ZrTi5C6 (P-3m1)
functional: r2SCAN
cell volume V: 127.6 Å³
number of formula units Z: 1

Au₃GaTe₄ (I4̄2m)
functional: PET-OMat-S (machine-learned potential)
unit cell volume: 493.8 Å³
number of formula units Z: 2
volume per atom: 30.86 Å³

IrMg₂Ni₃ (P6₃/mmc)
functional: r2SCAN
conventional cell volume (12 atoms): 162.5 Å³

CaLiO₄V (Cmcm)
functional: r2SCAN
unit-cell volume (Z = 4): 351.7 Å³

Bi₂IrTe₆V (P2₁)
functional: r²SCAN+rVV10
volume of the unit cell (80 atoms): 2399 Å³
volume per atom: 29.99 Å³

MgNScZr₂ (P4/mmm)
functional: rev-vdW-DF2
cell volume (5 atoms): 90.70 Å³
volume per atom: 18.14 Å³

CdSe₂Zn (P4̄m2)
functional: PBE
unit cell volume: 105.7 Å³
number of formula units Z: 1
volume per atom: 26.43 Å³

S₃Se₂Zn₅ (R3m)
functional: MACE-MPA-0 (machine-learned potential)
unit cell volume (hexagonal axes, 30 atoms): 649.1 Å³

CdPdScZn (F4̄3m)
functional: HSE03+SOC
cell volume V: 282.3 Å³
number of atoms in the cell: 16

Mn₂O₆PdY (Immm)
functional: r2SCAN
unit-cell volume: 414.8 Å³
number of formula units Z: 4

O₂PbSn (R3m)
functional: PBE
cell volume (hexagonal axes, 12 atoms): 229.9 Å³

As₂Ca₂Cd (Cmc2₁)
functional: r²SCAN+rVV10
volume of the unit cell: 501.0 Å³
number of formula units Z: 4
volume per atom: 25.05 Å³